{"formula": "Rb2K2V2O7", "sg": "C2/m", "xc": "r2SCAN", "Rb 4p orbital occupancy per atom": 6.0, "occupied Rb 4p band centre relative to the VBM [eV]": -8.80, "K 3p orbital occupancy per atom": 6.0, "occupied K 3p band centre relative to the VBM [eV]": -11.87, "V 3d orbital occupancy per atom": 3.0, "occupied V 3d band centre relative to the VBM [eV]": -2.63}
{"formula": "Cd2MnBr6", "sg": "P-31m", "xc": "r2SCAN+U+rVV10 shifted to the HSE06 gap", "photon energy at which the direct absorption coefficient reaches 1 μm⁻¹ [eV]": 4.43, "theoretical absorption threshold measured from the band-gap energy [eV]": 0.58, "photon energy at which the direct absorption coefficient reaches 10 μm⁻¹ [eV]": 5.01, "absorption coefficient at 589 nm from direct transitions [per μm]": 0.00, "ideal PCE at 0.5 μm absorber thickness (direct transitions only) [%]": 0.0}
{"formula": "ordered Sc0.25Al0.75N", "sg": "Cm", "xc": "GW (G0W0 from r2SCAN)", "theoretical E_gap [eV]": 5.43}
{"formula": "Ba2Au4ZnSi3", "sg": "P-4m2", "xc": "r2SCAN", "remark": "metallic, and in good metals electrons carry most of the heat", "Pugh's ductility index (B/G)": 2.32, "longitudinal elastic wave velocity (v_l) [km/s]": 3.69, "v_t [km/s]": 1.93, "average sound speed v_avg [km/s]": 2.16, "Θ_D [K]": 231, "κ_L,min [W/(m K)]": 0.54}